Formula, Space group, Method, Result
tetragonal NiHf2N2, No. 139, DFT (r2SCAN), volume of the unit cell (Z = 2) 116.8 Å³; volume per atom 11.68 Å³
triclinic Ag4RuO5, No. 2, DFT (r2SCAN), unit-cell volume 271.4 Å³; number of formula units Z 2; volume per atom 13.57 Å³
monoclinic Li3BeCd2P3, No. 9, DFT (r2SCAN), volume of the conventional unit cell 599.8 Å³; number of formula units Z 4
rhombohedral Nb2CoCuAl4, No. 166, DFT (r2SCAN), "unit-cell volume (hexagonal axes, Z = 3) 348.0 Å³; volume per atom 14.50 Å³"
trigonal Ni9Sn, No. 164, DFT (r2SCAN), unit cell volume 227.8 Å³; number of formula units Z 2; volume per atom 11.39 Å³
tetragonal ordered Mg0.5Zn0.5Te, No. 115, SevenNet-l3i5 (machine-learned potential), unit cell volume (4 atoms) 128.3 Å³
rhombohedral ZrMnZn3Cu, No. 160, PET-OMat-S (machine-learned potential), cell volume (hexagonal axes) 268.2 Å³; number of atoms in the cell 18
tetragonal ZrSnS4, No. 82, DFT (PBEsol), conventional cell volume 336.2 Å³; number of formula units Z 2
cubic InNiBi, No. 216, SCAN, volume of the unit cell (Z = 4) 256.4 Å³
cubic CsVF6, No. 216, r2SCAN+rVV10, cell volume V (32 atoms) 689.6 Å³
trigonal CdZn2O3, No. 156, DFT (PBE), volume of the unit cell 166.2 Å³; number of atoms in the cell 12; volume per atom 13.85 Å³
tetragonal Cu3Zn, No. 139, r2SCAN+SOC, unit cell volume (8 atoms) 95.27 Å³